Calculated properties

According to r²SCAN+rVV10, the potassium sodium bismuth antimonide K2Na4BiSb (#187) has a m_n* parallel to the (001) plane of 0.099 m_e and a m_e*[001] of 0.070 m_e. At the DFT-r2SCAN level, the silver cobalt sulfide AgCoS2 (#194) shows a m_n* parallel to the (001) plane of 0.51 m_e and a m_e*[001] of 0.40 m_e. According to DFT-r2SCAN, BaAgSeF (P4/nmm) has a m_n* parallel to the (001) plane of 0.33 m_e and a m_e*[001] of 0.45 m_e. At the DFT-r2SCAN level, CaP4O11 (Cmce) shows an electron effective mass along the a axis of 0.56 m_e, a m_e*[001] of 0.59 m_e and an effective electron mass in the b direction of 0.64 m_e. According to r²SCAN+rVV10, C4H9CuNO3 (#14) has an effective electron mass at 3° to the c direction of 22 m_e. At the r²SCAN+rVV10 level, the potassium osmium chloride KOsCl6 (#15) shows a conduction-band effective mass at 9° from [101] of 4.7 m_e and a conduction-band effective mass at 14° from [10−1] of 6.0 m_e. At the DFT-r2SCAN level, GaSiO3 (#162) shows a m_n* parallel to the (001) plane of 0.50 m_e and a m_e*[001] of 0.33 m_e. According to r²SCAN+U+rVV10, Fe2Cl3F (#12) has an effective electron mass in the b direction of 22 m_e. At the DFT-r2SCAN level, the lithium osmium oxide Li4OsO5 (#87) shows a m_n* parallel to the (001) plane of 3.2 m_e and a m_e*[001] of 18 m_e. According to r²SCAN+rVV10, the rubidium lanthanum cerium selenide Rb2LaCeSe4 (#10) has an effective electron mass in the b direction of 11 m_e and a conduction-band effective mass at 2° from the a axis of 20 m_e. According to DFT-r2SCAN, the zinc technetium fluoride ZnTcF6 (#163) has a m_n* parallel to the (001) plane of 11 m_e and a m_e*[001] of 26 m_e. At the DFT-r2SCAN level, FrCaAlF6 (Imma) shows an electron effective mass along the a axis of 0.47 m_e, an effective electron mass in the b direction of 0.48 m_e and a m_e*[001] of 0.49 m_e. According to r²SCAN+rVV10, the cesium indium bromide Cs2InBr5 (#107) has a m_n* parallel to the (001) plane of 0.46 m_e and a m_e*[001] of 0.68 m_e. At the DFT-r2SCAN level, ZnCm2TiO6 (#14) shows an effective electron mass in the b direction of 2.3 m_e, an effective electron mass at 4° to the c direction of 6.0 m_e and an electron effective mass m* along a direction tilted 4° from the reciprocal axis a* of 41 m_e. According to r²SCAN+rVV10, AuRb5PoO2 (#123) has a m_n* parallel to the (001) plane of 0.91 m_e and a m_e*[001] of 1.2 m_e. According to r²SCAN+rVV10, Mo3WTe2Se6 (#187) has a m_n* parallel to the (001) plane of 0.51 m_e.